First-principles data

compound & symmetry & theory & result \\
\hline
Y-cesium tin iodide & - & r2SCAN+rVV10 & I 5p-band center vs. VBM (occupied states) -1.89 eV \\
BaGa2GeSe6 & P1 & r2SCAN+rVV10 & Ge 4s-band center vs. VBM (occupied states) -9.38 eV; germanium 4p occupation number per atom 2.3; selenium 4p occupation number per atom 4.6; Se 4p-band center vs. VBM (occupied states) -2.09 eV \\
Ca1 Rb2 S4 Th1 & #10 & r2SCAN+rVV10 & S 3p-band center vs. VBM (occupied states) -1.20 eV \\
Ge1 Hg2 Se4 & #82 & r2SCAN+rVV10 & Se 4p-band center vs. VBM (occupied states) -2.42 eV \\